First-principles data

- Zr8In4Al3Ga in I4/mmm: DFT-r2SCAN volume of the conventional unit cell 656.1 Å³, number of atoms in the cell 32, volume per atom 20.50 Å³
- LiAlSnO4 in Imma: DFT-r2SCAN unit cell volume 289.0 Å³, number of formula units Z 4
- NiCuAl in Amm2: SevenNet-l3i5 (machine-learned potential) unit cell volume 170.5 Å³, number of formula units Z 4, volume per atom 14.21 Å³
- CsRb2LiF4 in Imm2: DFT-PBEsol unit cell volume 318.9 Å³, number of atoms in the cell 16